First-principles data

Crystal & Space group & Method & Remark & Result \\
\hline
V2NbTa2C5 & Immm, orthorhombic & DFT (PBEsol) & - & cell volume V (Z = 2) 204.4 Å³ \\
rock-salt barium oxide & - & DFT (PBEsol) & - & cell volume V (8 atoms) 165.4 Å³ \\
As2Te2Se & P21/m, monoclinic & DFT-LDA & - & cell volume V (Z = 2) 265.3 Å³ \\
Zr2CuAl & I4/mmm, tetragonal & DFT (PBEsol) & - & cell volume V 141.7 Å³; number of formula units Z 2; volume per atom 17.71 Å³ \\
MnPdNi2 & R3m, rhombohedral & MACE-MPA-0 (machine-learned potential) & not the ground state & cell volume V (hexagonal axes) 154.9 Å³; number of formula units Z 3 \\
L12 Fe3Ni & Pm-3m & DFT (PBEsol) & - & cell volume V (Z = 1) 42.27 Å³ \\
ReAuGa2 & Pmma, orthorhombic & MACE-MPA-0 (machine-learned potential) & doubtful: it relaxed to a cell whose proportions differ from the given one's by over 8% & cell volume V 129.9 Å³; number of atoms in the cell 8 \\
CsRbBr2I4 & R-3m, rhombohedral & HSE06 hybrid DFT & - & cell volume V (hexagonal axes) 1119 Å³; number of formula units Z 3 \\
wurtsalt ZnZrN2 & - & r2SCAN+D3(BJ)-ATM & - & cell volume V 48.78 Å³; number of atoms in the cell 4 \\
Cd2HfSnO6 & R3, rhombohedral & BEEF-vdW & - & cell volume V (hexagonal axes) 392.9 Å³; number of formula units Z 3 \\
AuNbSbTe4 & Cc, monoclinic & r2SCAN+rVV10 & - & cell volume V 1644 Å³; number of atoms in the cell 56 \\
VNiGe & Pnma, orthorhombic & r2SCAN+rVV10 & - & cell volume V (Z = 4) 152.3 Å³ \\
BaYbMg4Bi4 & C2/m, monoclinic & DFT (PBEsol) & - & cell volume V 625.4 Å³; number of atoms in the cell 20 \\
SrLaSi4 & I-4m2 & r2SCAN meta-GGA & - & cell volume V 268.9 Å³; number of atoms in the cell 12 \\
Cd6S5Se & Cm, monoclinic & PET-OMAD-S (machine-learned potential) & - & cell volume V 606.8 Å³; number of atoms in the cell 24 \\
Ca4Ni4Cd & C2/m, monoclinic & MACE-MPA-0 (machine-learned potential) & - & cell volume V 391.1 Å³; number of atoms in the cell 18 \\